Calculated properties

Q: What does DFT-r2SCAN give for cubic Zn2TiO4 (Fd-3m, No. 227)?
A: The O quadrupolar asymmetry parameter ηQ is 0.00, the absolute value of the nuclear quadrupole coupling constant of oxygen is 1.32 MHz and the maximum oxygen nuclear quadrupole resonance (NQR) frequency is 0.395 MHz.

Task: estimate the r²SCAN+rVV10 result for ZrSn2Se4 (Pbam).
Answer: atomic volume 28 Å^3/atom

Task: estimate the the RPA on formation and cohesion (on r²SCAN's orbitals) result for antiperovskite Co3InN.
Answer: cohesive energy in the random-phase approximation 3.99 eV atom⁻¹

Q: What does HSE06 with independent particles give for rhombohedral NaPrTe2 (R-3m, No. 166) (wavelength: 400)?
A: The HSE06 high-frequency dielectric constant in the independent-particle approximation is 6.78.

Task: estimate the r²SCAN+rVV10 result for 70.8Ta2O5-23HfO2-6.2Sc2O3 glass (mol%) (remark: a learned potential made the glass).
Answer: high-frequency dielectric constant 4.22 and ε_static 19.0

Q: What does r²SCAN shifted to the HSE06 gap give for SrTi(BO3)2 (R-3)?
A: The ordinary-ray index of refraction at a wavelength of 589 nm is 1.95 and the c-axis refractive index at 589 nm is 1.83.

Q: What does DFT-HSE06 give for hexagonal BaPt5 (P6/mmm, No. 191)?
A: The theoretical band-gap energy is 0.0 eV.

Q: What does r²SCAN+U give for a random alloy of CaV0.875Ti0.125O3 (Pnma)?
A: The mean absolute spin magnetic moment within V atomic spheres is 0.75 μ_B.